Simulation summary

Calculations on SrPdAu11 (C2/m) with r²SCAN yield a mean Bader basin volume (Sr) of 18.0 Å³, a mean Bader basin volume (Pd) of 15.9 Å³ and a mean Bader basin volume (Au) of 19.6 Å³.
Calculations on NaAgCu2Cl4 (I-42m, tetragonal) with r²SCAN yield a mean Bader basin volume (Na) of 10.1 Å³, a mean Bader basin volume (Ag) of 24.9 Å³, a mean Bader basin volume (Cu) of 15.4 Å³ and a mean Bader basin volume (Cl) of 29.7 Å³.
Calculations on La5Sn3 (I4/mcm) with r²SCAN yield a mean Bader basin volume (La) of 28.2 Å³ and a mean Bader basin volume (Sn) of 42.1 Å³.
With r2SCAN+rVV10, we obtain for panichiite (ammonium hexachlorostannate(IV)) a mean Bader basin volume (N) of 15.9 Å³, a mean Bader basin volume (H) of 3.0 Å³, a mean Bader basin volume (Sn) of 12.1 Å³ and a mean Bader basin volume (Cl) of 31.0 Å³.
With r²SCAN, we obtain for NaSi2P3 (C2, monoclinic) a mean Bader basin volume (Na) of 10.5 Å³, a mean Bader basin volume (Si) of 8.8 Å³ and a mean Bader basin volume (P) of 32.3 Å³.
Calculations on CuCoP2O7 (P1) with r2SCAN+U yield a mean Bader basin volume (Cu) of 10.0 Å³, a mean Bader basin volume (Co) of 10.1 Å³, a mean Bader basin volume (P) of 2.7 Å³ and a mean Bader basin volume (O) of 13.6 Å³.
With r²SCAN, we obtain for Rb2CaV2O7 (P21/c, monoclinic) a mean Bader basin volume (Rb) of 25.8 Å³, a mean Bader basin volume (Ca) of 12.1 Å³, a mean Bader basin volume (V) of 7.5 Å³ and a mean Bader basin volume (O) of 17.9 Å³.
With r2SCAN+rVV10, we obtain for C12H26S2 (P-1, triclinic) a mean Bader basin volume (C) of 8.1 Å³, a mean Bader basin volume (H) of 6.4 Å³ and a mean Bader basin volume (S) of 26.6 Å³.
With r²SCAN, we obtain for HfZnIn2 (P4/mmm) a mean Bader basin volume (Hf) of 16.8 Å³, a mean Bader basin volume (Zn) of 17.7 Å³ and a mean Bader basin volume (In) of 22.2 Å³.
With r²SCAN, we obtain for Ag2ThF6 (Immm, orthorhombic) a mean Bader basin volume (Ag) of 19.6 Å³, a mean Bader basin volume (Th) of 17.2 Å³ and a mean Bader basin volume (F) of 14.0 Å³.
Calculations on Zr6NiSi2 (P-62m, hexagonal) with r²SCAN yield a mean Bader basin volume (Zr) of 17.1 Å³, a mean Bader basin volume (Ni) of 21.0 Å³ and a mean Bader basin volume (Si) of 25.1 Å³.
With r²SCAN, we obtain for RbSrZnF6 (Imma, orthorhombic) a mean Bader basin volume (Rb) of 26.6 Å³, a mean Bader basin volume (Sr) of 16.7 Å³, a mean Bader basin volume (Zn) of 7.4 Å³ and a mean Bader basin volume (F) of 15.9 Å³.
Calculations on CsAuBr2 (R-3m) with r2SCAN+rVV10 yield a mean Bader basin volume (Cs) of 39.5 Å³, a mean Bader basin volume (Au) of 37.1 Å³ and a mean Bader basin volume (Br) of 40.5 Å³.
Calculations on Na3AgH4 (Pmn21, orthorhombic) with r²SCAN yield a mean Bader basin volume (Na) of 10.7 Å³, a mean Bader basin volume (Ag) of 29.8 Å³ and a mean Bader basin volume (H) of 14.4 Å³.
With r²SCAN, we obtain for LiBa2CuH6 (Fm-3m, cubic) a mean Bader basin volume (Li) of 3.6 Å³, a mean Bader basin volume (Ba) of 24.9 Å³, a mean Bader basin volume (Cu) of 12.8 Å³ and a mean Bader basin volume (H) of 9.7 Å³.
With r²SCAN, we obtain for Nb4Rh (R-3m, rhombohedral) a mean Bader basin volume (Nb) of 16.2 Å³ and a mean Bader basin volume (Rh) of 20.4 Å³.